First-principles data

Formula; Space group; Functional; Result
YbPt2; Fd-3m; PBEsol; "cell volume V 425.2 Å³; number of formula units Z 8"
Na2CdPbO4; P2/m; BEEF-vdW; cell volume V (Z = 1) 111.5 Å³
HgMg₃O₄; P3m1, trigonal; WC; "cell volume V 106.7 Å³; number of formula units Z 1; volume per atom 13.33 Å³"
C₁₆H₁₉OP; Pc, monoclinic; r²SCAN+rVV10; cell volume V (74 atoms) 670.4 Å³
O₁₃Sb₆; Cm, monoclinic; r²SCAN+rVV10; cell volume V (Z = 2) 554.8 Å³
zinc-blende cadmium telluride; -; SevenNet-l3i5 (machine-learned potential); "cell volume V 290.9 Å³; number of formula units Z 4"
GeN₄O₂Si₃; P1, triclinic; PBE; "cell volume V 126.4 Å³; number of formula units Z 1; volume per atom 12.64 Å³"
Al₂Br₂Cs₂S₃; P-43m, cubic; PBE; "cell volume V 733.0 Å³; number of atoms in the cell 18"
Ge₇S₂Se₅; C2/m, monoclinic; PBEsol; "cell volume V 580.5 Å³; number of atoms in the cell 28"
CuGaRh₂Y₄; P4/mmm, tetragonal; r2SCAN; "cell volume V 167.0 Å³; number of formula units Z 1"
MgNiSc₂; P4/mmm, tetragonal; SCAN+rVV10; "cell volume V 76.94 Å³; number of atoms in the cell 4; volume per atom 19.23 Å³"
zinc-blende gallium antimonide; -; HSE06; "cell volume V 231.0 Å³; number of atoms in the cell 8"